We ran r²SCAN+DMFT at 600 K with a fixed double counting on CoRu (Pmma, No. 51) and found that its magnetic-ion share of the DMFT DOS at the gap edge where that share is smaller (0 if gapless or if a wide band sets the gap) is 0.00 % and its electronic heat capacity coefficient by DMFT is 12.8 mJ/(mol K²).